{"formula": "CdHgS2", "sg": "P3m1", "xc": "PET-OMAD-S (machine-learned potential)", "lowest q = 0 optical phonon frequency ν_opt (minus sign if imaginary) [1/cm]": 28.88}
{"formula": "MoVC", "sg": "P3m1", "xc": "GGA-PBEsol", "lowest q = 0 optical phonon frequency ν_opt (minus sign if imaginary) [1/cm]": 230.7, "phonon-limited basal-plane resistivity at 300 K [μΩ cm]": 12.23, "phonon-limited resistivity along the c axis at 300 K [μΩ cm]": 9.170, "λe-ph": 0.292, "conduction-electron mean free path at 300 K [nm]": 9.028}
{"formula": "ZrTaCN", "sg": "P3m1", "xc": "r2SCAN meta-GGA", "lowest q = 0 optical phonon frequency ν_opt (minus sign if imaginary) [1/cm]": 164.0, "phonon-limited basal-plane resistivity at 300 K [μΩ cm]": 30.94, "phonon-limited resistivity along the c axis at 300 K [μΩ cm]": 15.91, "λe-ph": 0.350, "conduction-electron mean free path at 300 K [nm]": 10.38}
{"formula": "Ti2RuAl", "sg": "P4/mmm", "xc": "DFT-LDA", "lowest q = 0 optical phonon frequency ν_opt (minus sign if imaginary) [1/cm]": 176.8}
{"formula": "ScIrSi3", "sg": "I4mm", "xc": "PET-MAD-S 1.6 (machine-learned potential)", "lowest q = 0 optical phonon frequency ν_opt (minus sign if imaginary) [1/cm]": 108.7}
{"formula": "ordered Ta0.5Nb0.5P", "sg": "P-6m2", "xc": "GGA-PBEsol", "lowest q = 0 optical phonon frequency ν_opt (minus sign if imaginary) [1/cm]": 189.2}
{"formula": "AlB2-type HfB2", "sg": "P6/mmm", "xc": "GGA-PBE", "lowest q = 0 optical phonon frequency ν_opt (minus sign if imaginary) [1/cm]": 437.9}
{"formula": "TiNbAlC", "sg": "P-6m2", "xc": "SevenNet-l3i5 (machine-learned potential)", "lowest q = 0 optical phonon frequency ν_opt (minus sign if imaginary) [1/cm]": 65.62}
{"formula": "ordered Si0.125Ge0.875", "sg": "Amm2", "xc": "GFN1-xTB (tight binding)", "lowest q = 0 optical phonon frequency ν_opt (minus sign if imaginary) [1/cm]": 48.41}
{"formula": "perovskite KZnF3", "case": "pressure: 6 GPa", "xc": "GGA-PBEsol", "lowest q = 0 optical phonon frequency ν_opt (minus sign if imaginary) [1/cm]": 141.0}
{"formula": "KSnBi", "sg": "P6_3mc", "xc": "DFT-LDA", "lowest q = 0 optical phonon frequency ν_opt (minus sign if imaginary) [1/cm]": 29.41}
{"formula": "hexagonal Rb3Sb", "sg": "P63/mmc", "xc": "GGA-PBEsol", "lowest q = 0 optical phonon frequency ν_opt (minus sign if imaginary) [1/cm]": 30.27}
{"formula": "Si3HfCN3", "sg": "P4mm", "xc": "SevenNet-0 (machine-learned potential)", "lowest q = 0 optical phonon frequency ν_opt (minus sign if imaginary) [1/cm]": -432.7}
{"formula": "D022 TiAl3", "sg": "I4/mmm", "case": "(001) plane strained biaxially by +1.5%", "xc": "EAM (force field)", "remark": "doubtful: it relaxed to a cell whose proportions differ from the given one's by over 8%", "lowest q = 0 optical phonon frequency ν_opt (minus sign if imaginary) [1/cm]": 227.6}
{"formula": "InGa2AlP4", "sg": "P-4m2", "xc": "GGA-PBEsol", "lowest q = 0 optical phonon frequency ν_opt (minus sign if imaginary) [1/cm]": 69.42, "isotropic average of the lattice thermal conductivity tensor at 300 K [W m⁻¹ K⁻¹]": 31.53, "lattice thermal conductivity perpendicular to the c axis at 300 K [W m⁻¹ K⁻¹]": 35.66, "κL along the c axis at 300 K [W m⁻¹ K⁻¹]": 23.29, "direction-averaged lattice contribution to the thermal conductivity at 300 K with every element isotopically pure [W m⁻¹ K⁻¹]": 32.22}
{"formula": "LiO3Br", "sg": "R3m", "xc": "SevenNet-0 (machine-learned potential)", "lowest q = 0 optical phonon frequency ν_opt (minus sign if imaginary) [1/cm]": -53.11}
{"formula": "TaNbMoC2", "sg": "R3m", "xc": "PET-OMat-S (machine-learned potential)", "lowest q = 0 optical phonon frequency ν_opt (minus sign if imaginary) [1/cm]": 93.59}
{"formula": "Ti3CdN", "sg": "Pm-3m", "xc": "GGA-PBEsol", "lowest q = 0 optical phonon frequency ν_opt (minus sign if imaginary) [1/cm]": 166.1, "λe-ph": 0.424, "conduction-electron mean free path at 300 K [nm]": 2.860}
{"formula": "InGaO2", "sg": "R-3m", "xc": "GGA-PBEsol", "lowest q = 0 optical phonon frequency ν_opt (minus sign if imaginary) [1/cm]": 59.41}
{"formula": "CdAs2", "sg": "I4_122", "case": "(001) plane strained biaxially by -2.4%", "xc": "GGA-PBEsol", "lowest q = 0 optical phonon frequency ν_opt (minus sign if imaginary) [1/cm]": 47.35}
{"formula": "Al3SbAs2", "sg": "I-4m2", "xc": "PET-OMAD-S (machine-learned potential)", "lowest q = 0 optical phonon frequency ν_opt (minus sign if imaginary) [1/cm]": 69.18}
{"formula": "TiMoN", "sg": "R3m", "xc": "PET-OMat-S (machine-learned potential)", "lowest q = 0 optical phonon frequency ν_opt (minus sign if imaginary) [1/cm]": 173.5}
{"formula": "ordered Hg0.5Zn0.5Te", "sg": "R3m", "xc": "PET-OMAD-S (machine-learned potential)", "lowest q = 0 optical phonon frequency ν_opt (minus sign if imaginary) [1/cm]": 25.16}
{"formula": "RuNiSi2", "sg": "P4/mmm", "xc": "r2SCAN meta-GGA", "lowest q = 0 optical phonon frequency ν_opt (minus sign if imaginary) [1/cm]": 123.0}